{"formula": "tetragonal Ca3Hg2", "sg": "P4/mbm, #127", "xc": "r2SCAN", "formation energy [eV per atom]": -0.51, "experiment": "formation enthalpy -239 kJ/mol, or -0.496 eV/atom (298 K, Knudsen effusion mass spectrometry)"}
{"formula": "rhombohedral cadmium cyanamide", "sg": "R-3m, #166", "xc": "r2SCAN+rVV10", "bulk modulus [GPa]": 103}